Calculated properties

r²SCAN gives Al6Ga12V in R-3 a 450 nm reflectance of 74 %, a 550 nm reflectance of 72 %, a 633 nm reflectance of 73 % and a 650 nm reflectance of 73 %. r²SCAN predicts that RhV2Ti2 in I4/mmm has a 450 nm reflectance of 51 %, a 550 nm reflectance of 56 %, a 633 nm reflectance of 61 % and a 650 nm reflectance of 62 %. r²SCAN predicts that IrFeTaTi in F-43m has a 450 nm reflectance of 52 %, a 550 nm reflectance of 51 %, a 633 nm reflectance of 56 % and a 650 nm reflectance of 57 %. r²SCAN predicts that Sn2Pd7Ba3 in R-3m has a 450 nm reflectance of 48 %, a 550 nm reflectance of 52 %, a 633 nm reflectance of 51 % and a 650 nm reflectance of 52 %.